a calculation of the electrons' pair interaction (RPA screening on LDA's bands, with Morel-Anderson retardation) run on ScPt3B (Cmm2) finished: renormalised Coulomb pseudopotential (phonon energy 25 meV) = 0.07